First-principles data

| Compound | Theory | Result |
|---|---|---|
| WS2 with 10^18.4 antimony dopant atoms per cubic centimetre, synthesized at 650 °C with the anion share set to 0.3 | VASP (PBEsol with hybrid band edges) | log10 of the free hole concentration p in cm⁻³ 16.07; supersaturation (μ − μ_sat) 0.971 eV |
| MoS2 with 10^20.67 niobium dopant atoms per cubic centimetre, synthesized at 1100 °C with the anion share set to 0.85 | VASP (PBEsol) | log10 of the free hole concentration p in cm⁻³ 20.67; supersaturation (μ − μ_sat) -0.248 eV |
| GaSb doped to 10^20.37 cm⁻³ with zinc, grown at 700 °C in 10^−1 bar of hydrogen with the anion chemical potential a fraction 0.6 of the way from the anion-poor to the anion-rich limit, and subsequently annealed at 400 °C | HSE (33% exact exchange) defect energies in mass action | log10 of the free hole concentration p in cm⁻³ 20.37; supersaturation (μ − μ_sat) -0.127 eV |
| CuI grown at 225 °C with anion share 0.7, incorporating 30% CuBr and 10^16 lithium atoms per cm³ | VASP (PBEsol with hybrid band edges) | log10 of the free hole concentration p in cm⁻³ 18.21 |
| SnS with 10^15 silver dopant atoms per cubic centimetre, synthesized at 500 °C with the anion share set to 1 | HSE (33% exact exchange) defect energies in mass action | log10 of the free hole concentration p in cm⁻³ 19.13; log10 of the compensating charge density in cm⁻³ 13.45; supersaturation (μ − μ_sat) -0.859 eV |
| SnS with 10^18.41 sodium dopant atoms per cubic centimetre, synthesized at 300 °C with the anion share set to 1 | VASP (PBEsol with hybrid band edges) | log10 of the free hole concentration p in cm⁻³ 18.52; acceptor energy level 0.00140 eV; supersaturation (μ − μ_sat) -0.302 eV |
| GaP doped to 10^16.75 cm⁻³ with zinc, grown at 850 °C in 10^−1 bar of hydrogen with the anion chemical potential a fraction 0.3 of the way from the anion-poor to the anion-rich limit, and subsequently annealed at 550 °C | HSE (33% exact exchange) defect energies in mass action | log10 of the free hole concentration p in cm⁻³ 16.73; log10 of the solid solubility limit in atoms/cm³ 19.10; supersaturation (μ − μ_sat) -0.982 eV |
| 400 °C-annealed InAs with a GaAs content of 47% and zinc doping of 10^16.1 cm⁻³ (growth conditions: 900 °C, anion share 0.2, 10^−1 bar hydrogen) | VASP (PBEsol) | log10 of the free hole concentration p in cm⁻³ 18.05; acceptor energy level 0.0181 eV; log10 of the solid solubility limit in atoms/cm³ 20.52; supersaturation (μ − μ_sat) -1.46 eV |
| GaSe with 10^19.9 cadmium dopant atoms per cubic centimetre, synthesized at 740 °C with the anion share set to 1 | VASP (PBEsol) | log10 of the free hole concentration p in cm⁻³ 19.71; log10 of the compensating charge density in cm⁻³ 19.06; supersaturation (μ − μ_sat) 0.641 eV |
| BP, doped with 10^19.8 cm⁻³ Be, grown at 1100 °C with anion share 0.25 | VASP (PBEsol with hybrid band edges) | log10 of the free hole concentration p in cm⁻³ 19.73; acceptor energy level 0.0792 eV; log10 of the solid solubility limit in atoms/cm³ 19.09; supersaturation (μ − μ_sat) 0.369 eV |
| Si with 14% Ge, doped with 10^19.5 cm⁻³ Ga, grown at 800 °C | HSE (25% exact exchange in Si, 33% in Ge) defect energies with mass action | log10 of the free hole concentration p in cm⁻³ 19.50; supersaturation (μ − μ_sat) -0.00290 eV |
| WSe2 with 10^20.6 niobium dopant atoms per cubic centimetre, synthesized at 1025 °C with the anion share set to 0.55 | VASP (PBEsol with hybrid band edges) | log10 of the free hole concentration p in cm⁻³ 20.60; log10 of the solid solubility limit in atoms/cm³ 20.80; supersaturation (μ − μ_sat) -0.125 eV |